Simulation summary

formula; space group; functional; remark; result
orthorhombic Bi1 Cu1 Ti1; Pmma; r²SCAN+rVV10; -; "unit cell volume 124.2 Å³; number of formula units Z 2; volume per atom 20.70 Å³"
tetragonal Pb3 S1 Se4 Sn2; I4/mmm; r²SCAN+rVV10; -; "unit cell volume (20 atoms) 550.4 Å³; volume per atom 27.52 Å³"
tetragonal Al1 Fe1 Mn2; P4/mmm; MACE-MPA-0 (machine-learned potential); doubtful: it relaxed to a cell whose proportions differ from the given one's by over 8%; unit cell volume (Z = 1) 49.45 Å³
tetragonal Mn2 Mo1 O5; I41/amd; DFT (r2SCAN); -; "unit cell volume 440.6 Å³; number of formula units Z 4"
monoclinic As2 Mo1; C2/m; DFT (r2SCAN); -; "unit cell volume 203.5 Å³; number of atoms in the cell 12; volume per atom 16.96 Å³"
La2CoAgZn; P4/mmm; DFT (r2SCAN); -; unit cell volume (5 atoms) 125.2 Å³
monoclinic Cu1 I12 K5 Pb3; Pm; HSEsol; -; "unit cell volume 1007 Å³; number of atoms in the cell 21"
rhombohedral In1 P2 Tl1; R3m; DFT (r2SCAN); -; "unit cell volume (hexagonal axes) 319.8 Å³; number of formula units Z 3"
rhombohedral Ge1 Mo3 Nb3 Si1; R3; DFT-PBEsol; -; unit cell volume (hexagonal axes, 24 atoms) 370.0 Å³
Ca4Cr7Al51; P-3m1; DFT (r2SCAN); -; unit cell volume (62 atoms) 1029 Å³
monoclinic Al2 N3 Y1; C2/c; DFT-PBEsol; -; "unit cell volume 253.6 Å³; number of atoms in the cell 24"
orthorhombic Ag1 Al1 Co1 Ni1; Pmm2; PET-OMat-S (machine-learned potential); -; "unit cell volume 53.08 Å³; number of atoms in the cell 4; volume per atom 13.27 Å³"
tetragonal Cu4 Ni1 Pd1; P4/mmm; r²SCAN+rVV10; -; "unit cell volume 70.31 Å³; number of atoms in the cell 6"
hexagonal Cr1 N2; P-6m2; DFT-PBEsol; -; "unit cell volume 22.98 Å³; number of atoms in the cell 3"
SrCaZn; P4/nmm; DFT (r2SCAN); -; "unit cell volume 202.1 Å³; number of formula units Z 2"
orthorhombic Hf1 N5 Ti4; Immm; PET-MAD-S 1.6 (machine-learned potential); -; "unit cell volume 200.3 Å³; number of formula units Z 2; volume per atom 10.02 Å³"
tetragonal Ag3 Pt2; I4/mmm; AM05; -; "unit cell volume 158.8 Å³; number of atoms in the cell 10"
cubic Co1 Ga1 Ru1 Si1; F-43m; DFT (r2SCAN); -; "unit cell volume 192.6 Å³; number of formula units Z 4"
triclinic Ca8 O24 Tc1 Ti7; P-1; DFT (r2SCAN); -; "unit cell volume 448.0 Å³; number of formula units Z 1"
Co2SnGe; P21/c; DFT (r2SCAN); -; unit cell volume (16 atoms) 233.1 Å³
RaVHO2; C2/m; r²SCAN+U+rVV10; -; "unit cell volume (Z = 6) 412.2 Å³; volume per atom 13.74 Å³"
rhombohedral ordered CdS0.25Te0.75; R3m; DFT (LDA); -; "unit cell volume (hexagonal axes) 747.0 Å³; number of atoms in the cell 24"
orthorhombic Nb1 O4 Y1; Cmmm; SevenNet-l3i5 (machine-learned potential); -; "unit cell volume 165.4 Å³; number of atoms in the cell 12; volume per atom 13.79 Å³"
tetragonal Rb2 S4 Si1 Zn1; I-42m; r²SCAN+rVV10; -; unit cell volume (Z = 2) 385.8 Å³
orthorhombic Co1 Re1 Se4; Cmmm; DFT-PBEsol; -; "unit cell volume 229.5 Å³; number of formula units Z 2"
tetragonal Cl7 K3 Mn2; I4/mmm; r²SCAN+U; -; unit cell volume (Z = 2) 643.0 Å³
Ga4NPSbAs; I-4; DFT-PBEsol; -; "unit cell volume 314.2 Å³; number of formula units Z 2"
orthorhombic Au6 Ca2 Sr1; Immm; DFT (r2SCAN); -; unit cell volume (18 atoms) 426.4 Å³
Ta2NbC3; C2/m; PET-MAD-S 1.6 (machine-learned potential); -; "unit cell volume 268.0 Å³; number of formula units Z 4"
H2CdO2; Cm; SevenNet-l3i5 (machine-learned potential); -; "unit cell volume 209.2 Å³; number of formula units Z 4"
Ag14AlSi; Amm2; DFT (r2SCAN); -; unit cell volume (Z = 2) 543.7 Å³
triclinic Bi1 F1 Mg2 Se3; P-1; r²SCAN+rVV10; -; "unit cell volume 1205 Å³; number of atoms in the cell 56; volume per atom 21.52 Å³"